First-principles data

1. calcium peroxide in Pna21: DFT-r2SCAN electron polaron coupling constant α 5.02, electron polaron stabilization energy 311 meV, average ħω_LO 57 meV
2. La4N2Se3 in C2/c: r2SCAN+rVV10 and r2SCAN electron polaron coupling constant α 1.90, electron polaron stabilization energy 75 meV, polaronic electron mass 1.5 mₑ, average ħω_LO 38 meV
3. SnSb4O12 in I4/mmm: DFT-r2SCAN electron polaron coupling constant α 1.31, electron polaron stabilization energy 89 meV, polaronic electron mass 0.41 mₑ, Fröhlich polaron coupling constant for holes 4.92, polaron binding energy for holes 352 meV, average ħω_LO 67 meV
4. double perovskite LiSr2ReO6 in I4/m: DFT-r2SCAN electron polaron coupling constant α 3.06, electron polaron stabilization energy 205 meV, polaronic electron mass 2.4 mₑ, average ħω_LO 64 meV
5. SrAg2O4 in I41/a: DFT-r2SCAN electron polaron coupling constant α 1.51, electron polaron stabilization energy 65 meV, polaronic electron mass 3.3 mₑ, average ħω_LO 42 meV
6. ilmenite-type calcium tin oxide: DFT-r2SCAN electron polaron coupling constant α 1.59, electron polaron stabilization energy 115 meV, polaronic electron mass 0.53 mₑ, Fröhlich polaron coupling constant for holes 4.90, polaron binding energy for holes 371 meV, average ħω_LO 70 meV
7. TlAsF6 in R-3: DFT-r2SCAN electron polaron coupling constant α 8.35, Fröhlich polaron coupling constant for holes 18.1, average ħω_LO 21 meV
8. Ba2MgAl2As4 in C2/m: r2SCAN+rVV10 and r2SCAN electron polaron coupling constant α 0.897, electron polaron stabilization energy 22 meV, polaronic electron mass 0.40 mₑ, average ħω_LO 24 meV
9. La3ScO6 in R-3: DFT-r2SCAN electron polaron coupling constant α 2.29, electron polaron stabilization energy 162 meV, polaronic electron mass 1.2 mₑ, average ħω_LO 69 meV
10. Dy2OS2 in P21/c: DFT-r2SCAN electron polaron coupling constant α 3.03, electron polaron stabilization energy 138 meV, Fröhlich polaron coupling constant for holes 2.01, polaron binding energy for holes 91 meV
11. Y2GeMoO8 in I-4: DFT-r2SCAN electron polaron coupling constant α 5.30, electron polaron stabilization energy 365 meV, average ħω_LO 63 meV
12. Ca2(C2O4)Cl2·2H2O in C2/m: DFT-r2SCAN electron polaron coupling constant α 7.61, average ħω_LO 49 meV
13. CaMg3Si4O12 in C2: DFT-r2SCAN electron polaron coupling constant α 2.09, electron polaron stabilization energy 168 meV, polaronic electron mass 0.70 mₑ, Fröhlich polaron coupling constant for holes 7.30, average ħω_LO 78 meV
14. Y2O2Se in P-3m1: DFT-r2SCAN electron polaron coupling constant α 1.61, electron polaron stabilization energy 89 meV, polaronic electron mass 0.88 mₑ, Fröhlich polaron coupling constant for holes 1.96, polaron binding energy for holes 109 meV, m* (hole polaron) 1.3 mₑ
15. Mg2TeSe in R3m: r2SCAN+rVV10 and r2SCAN electron polaron coupling constant α 0.642, electron polaron stabilization energy 25 meV, polaronic electron mass 0.25 mₑ, Fröhlich polaron coupling constant for holes 1.38, polaron binding energy for holes 54 meV, m* (hole polaron) 1.4 mₑ
16. Ba2AlH7 in C2/c: DFT-r2SCAN electron polaron coupling constant α 2.57, electron polaron stabilization energy 240 meV, Fröhlich polaron coupling constant for holes 2.96, polaron binding energy for holes 278 meV
17. silver hexafluorogermanate in P21/c: DFT-r2SCAN electron polaron coupling constant α 3.98, electron polaron stabilization energy 139 meV, polaronic electron mass 1.3 mₑ, Fröhlich polaron coupling constant for holes 19.7, average ħω_LO 33 meV
18. scandium thiophosphate in P-1: r2SCAN+rVV10 and r2SCAN electron polaron coupling constant α 1.24, electron polaron stabilization energy 51 meV, polaronic electron mass 1.4 mₑ, Fröhlich polaron coupling constant for holes 1.37, polaron binding energy for holes 57 meV, m* (hole polaron) 1.7 mₑ
19. Sr3Al2WO9 in P-3m1: DFT-r2SCAN electron polaron coupling constant α 3.06, electron polaron stabilization energy 245 meV, Fröhlich polaron coupling constant for holes 3.26, polaron binding energy for holes 262 meV
20. PtS2 in Fd-3m: DFT-r2SCAN electron polaron coupling constant α 0.102, electron polaron stabilization energy 4.0 meV, polaronic electron mass 0.40 mₑ, average ħω_LO 40 meV
21. SrCa3Ti4O12 in Pm: DFT-r2SCAN electron polaron coupling constant α 2.37, electron polaron stabilization energy 205 meV, average ħω_LO 84 meV
22. β-zinc diphosphide in P21/c: DFT-r2SCAN electron polaron coupling constant α 0.155, electron polaron stabilization energy 4.8 meV, polaronic electron mass 0.32 mₑ, Fröhlich polaron coupling constant for holes 0.209, polaron binding energy for holes 6.5 meV, m* (hole polaron) 0.45 mₑ
23. AlPS4 in I222: r2SCAN+rVV10 and r2SCAN electron polaron coupling constant α 0.915, electron polaron stabilization energy 54 meV, polaronic electron mass 1.2 mₑ, Fröhlich polaron coupling constant for holes 1.13, polaron binding energy for holes 65 meV, m* (hole polaron) 2.2 mₑ
24. Ti3O3N2 in Cm: DFT-r2SCAN electron polaron coupling constant α 2.04, electron polaron stabilization energy 184 meV, Fröhlich polaron coupling constant for holes 1.60, polaron binding energy for holes 146 meV